Calculated properties

* Fe-Co-Ni compound FeCo$_{2}$Ni (Pm$\bar{3}$m): DFT-r2SCAN net moment 7.30 μB/formula unit
* monoclinic NaNiO$_{2}$: DFT-r2SCAN (remark: other calculations of this phase find no net moment) net moment 1.0 μB/formula unit
* rhombohedral KIO$_{3}$ (R3m): DFT-HSE06 magnetic moment 0.00 μB per formula unit
* silver ruthenium silicide AgRu$_{3}$Si$_{2}$ (P6/mmm): DFT-PBE (remark: another spin order may be lower) magnetic moment per formula unit 2.26 μB
* silver tin telluride AgSn$_{3}$Te$_{4}$ (P2/c): r2SCAN+rVV10 magnetic moment 0.00 μB/formula unit
* silver cadmium bromide AgCdBr$_{3}$ (P2$_{1}$): r2SCAN+D4 total spin moment per formula unit 0.00 μB
* holmium nickel silicide HoNiSi (Pnma): DFT-r2SCAN (remark: 4f moments left out) net magnetic moment per f.u. 0.00 μB
* K-Pb compound KPb$_{2}$ (Fd$\bar{3}$m): DFT-r2SCAN total magnetic moment 0.00 μB per formula unit
* CHAsO (Pmn2$_{1}$): DFT-r2SCAN total magnetic moment 0.00 μB/formula unit
* copper chromium selenide CuCrSe$_{2}$ (R3m): DFT (LDA) (remark: other calculations of this phase find no net moment) net moment 2.94 μB/formula unit
* Hf-Co-Ga compound Hf$_{4}$CoGa (P4/nbm): DFT-r2SCAN net magnetic moment 0.20 μB per formula unit
* manganese sulfide MnS$_{2}$ (Fd$\bar{3}$m): DFT-PBEsol net magnetic moment 2.82 μB per formula unit
* hafnium zirconium oxide HfZr$_{2}$O$_{6}$ (I4$_{1}$/amd): DFT-r2SCAN net magnetic moment 0.00 μB per formula unit
* rubidium manganese fluoride Rb$_{2}$MnF$_{4}$ (I4/mmm): DFT-PBE net magnetic moment 0.00 μB per formula unit
* strontium nitride SrN$_{2}$ (I4/mmm): DFT-r2SCAN total spin moment 0.00 μB/formula unit
* Cd(C$_{4}$H$_{3}$O$_{2}$N$_{2}$)Cl·H$_{2}$O (P2$_{1}$/c): r2SCAN+rVV10 magnetic moment 0.00 μB/formula unit
* Mn2As (P4/nmm): PBEsol+SOC (remark: other calculations of this phase find no net moment) total magnetic moment per formula unit 4.86 μB
* Ag3NSeO3 (R3c): DFT-r2SCAN magnetic moment 0.00 μB/formula unit
* LiCaMgAl2SbTe4 (P1): r2SCAN+rVV10 total magnetic moment per formula unit 0.00 μB
* LaSbO$_{3}$ (P2$_{1}$/c): DFT-r2SCAN total spin moment 0.00 μB per formula unit
* radium chromium sulfide RaCrS$_{2}$ (P4/nmm): DFT-r2SCAN (remark: other calculations of this phase find no net moment) magnetic moment 4.0 μB/formula unit
* α-Ga4GeO8 (C2/m): DFT-r2SCAN magnetic moment 0.00 μB per formula unit
* Fe-Co-Pd-Ni compound FeCoPdNi (Pmmm): DFT-PBE (remark: another spin order may be lower) net moment per formula unit 5.54 μB
* La3GaOS5 (Pnma): DFT-r2SCAN magnetic moment 0.00 μB per formula unit